DFT results

| Formula | Symmetry | Method | Result |
|---|---|---|---|
| FeZn4Cu10Ge5S20 | C2 | r²SCAN | electron density of states mass 4.6 m_e; effective density of conduction states at 300 K 2.5e+20 per cm³; distance to the next conduction band of its spin 0.04 eV; hole mass 1.0 m_e; hole density of states mass 1.6 m_e; effective density of valence states at 300 K 4.9e+19 per cm³ |
| TlNaRbF3 | P21/m | r²SCAN | electron density of states mass 3.1 m_e; effective density of conduction states at 300 K 1.4e+20 per cm³; distance to the next conduction band 0.00 eV; hole mass 2.2 m_e; hole density of states mass 8.3 m_e; effective density of valence states at 300 K 6e+20 per cm³ |
| CoRb2CsCl5 | I4/mcm | r2SCAN+U+rVV10 | electron density of states mass 21 m_e; effective density of conduction states at 300 K 2.5e+21 per cm³; distance to the next conduction band of its spin 0.04 eV; hole mass 7.8 m_e; hole density of states mass 12 m_e; effective density of valence states at 300 K 1e+21 per cm³ |
| K5Y2Si4O13F | P21/m | r²SCAN | electron density of states mass 0.54 m_e; effective density of conduction states at 300 K 9.9e+18 per cm³; distance to the next conduction band 0.37 eV; hole mass 3.8 m_e; hole density of states mass 6.0 m_e; effective density of valence states at 300 K 3.7e+20 per cm³ |
| LaLiRb2Cl6 | Fm-3m | r2SCAN+rVV10 | electron density of states mass 21 m_e; effective density of conduction states at 300 K 2.4e+21 per cm³; distance to the next conduction band 0.08 eV; hole mass 2.1 m_e; hole density of states mass 8.6 m_e; effective density of valence states at 300 K 6.3e+20 per cm³ |
| KCaBiF6 | P-6 | r²SCAN | electron density of states mass 4.3 m_e; effective density of conduction states at 300 K 2.2e+20 per cm³; distance to the next conduction band 0.19 eV; hole mass 6.1 m_e; hole density of states mass 5.4 m_e; effective density of valence states at 300 K 3.1e+20 per cm³ |
| Cs2PbN2O6Cl2 | I41/amd | r²SCAN | electron density of states mass 9.5 m_e; effective density of conduction states at 300 K 7.4e+20 per cm³; distance to the next conduction band 0.00 eV; hole mass 0.41 m_e; hole density of states mass 1.3 m_e; effective density of valence states at 300 K 3.5e+19 per cm³ |
| Ba2YTaS6 | Fm-3m | r2SCAN+rVV10 | electron density of states mass 2.5 m_e; effective density of conduction states at 300 K 9.8e+19 per cm³; distance to the next conduction band 0.00 eV; hole mass 0.96 m_e; hole density of states mass 2.8 m_e; effective density of valence states at 300 K 1.2e+20 per cm³ |
| Bi2BaB4O10 | P21/c | r²SCAN | electron density of states mass 2.5 m_e; effective density of conduction states at 300 K 1e+20 per cm³; distance to the next conduction band 0.04 eV; hole mass 3.8 m_e; hole density of states mass 7.2 m_e; effective density of valence states at 300 K 4.8e+20 per cm³ |
| BaCuPS4 | I-4 | r2SCAN+rVV10 | electron density of states mass 4.9 m_e; effective density of conduction states at 300 K 2.7e+20 per cm³; distance to the next conduction band 0.69 eV; hole mass 5.5 m_e; hole density of states mass 10 m_e; effective density of valence states at 300 K 8.5e+20 per cm³ |
| C15H14O5 | P21 | r2SCAN+rVV10 | electron density of states mass 7.1 m_e; effective density of conduction states at 300 K 4.8e+20 per cm³; distance to the next conduction band 0.05 eV; hole mass 35 m_e; hole density of states mass 15 m_e; effective density of valence states at 300 K 1.5e+21 per cm³ |
| C8H16CuN8Pt | P-1 | r2SCAN+rVV10 | electron density of states mass 7.7 m_e; effective density of conduction states at 300 K 5.3e+20 per cm³; distance to the next conduction band of its spin 0.69 eV; distance to the conduction bottom of the other spin 0.75 eV; hole mass 28 m_e; hole density of states mass 11 m_e |